Simulation summary

- tetragonal silver aluminium sulfide (P-4m2): DFT-PBEsol static dielectric constant κ 8.3